First-principles data

r2SCAN+rVV10 run on USb₂O₆ [C2/m, #12] finished: mean phonon frequency (U) = 142 cm-1, mean phonon frequency (Sb) = 168 cm-1, mean phonon frequency (O) = 409 cm-1
r2SCAN run on Cu₂MgO₄ [I4₁/amd, #141] finished: mean phonon frequency (Cu) = 282 cm-1, mean phonon frequency (Mg) = 323 cm-1, mean phonon frequency (O) = 464 cm-1
r2SCAN+rVV10 run on AgSbP₂S₆ [P1̄, #2] finished: mean phonon frequency (Ag) = 65 cm-1, mean phonon frequency (Sb) = 93 cm-1, mean phonon frequency (P) = 403 cm-1, mean phonon frequency (S) = 241 cm-1
r2SCAN+U run on Cu₂GaCrO₄ [P3̄m1, #164] finished: mean phonon frequency (Cu) = 166 cm-1, mean phonon frequency (Ga) = 238 cm-1, mean phonon frequency (Cr) = 320 cm-1, mean phonon frequency (O) = 506 cm-1
r2SCAN run on Cr₄AlB₆ [Cmmm, #65] finished: mean phonon frequency (Cr) = 283 cm-1, mean phonon frequency (Al) = 313 cm-1, mean phonon frequency (B) = 656 cm-1
r2SCAN run on MgCo₂S₄ (magnesium cobalt sulfide) [Fd3̄m, #227] finished: mean phonon frequency (Mg) = 278 cm-1, mean phonon frequency (Co) = 255 cm-1, mean phonon frequency (S) = 290 cm-1
r2SCAN run on ZrPdSi [Pnma, #62] finished: mean phonon frequency = 212 cm-1, Debye temperature of the mean phonon frequency = 407 K, widest phonon gap = 103 cm-1, zero point energy = 39.5 meV/atom, isochoric specific heat at 298 K = 0.300 J/(g K)
r2SCAN+U run on Ca₄MnF₁₀ [R3̄m, #166] finished: mean phonon frequency (Ca) = 234 cm-1, mean phonon frequency (Mn) = 165 cm-1, mean phonon frequency (F) = 272 cm-1